Computed values

When the interface of Si₁₋ₓSnₓ (x = 0.125) with Si₁₋ₓGeₓ (x = 0.4375) on Ge(001) is calculated with HSE06 + spin-orbit coupling, the computed second layer's gap is 0.640 eV.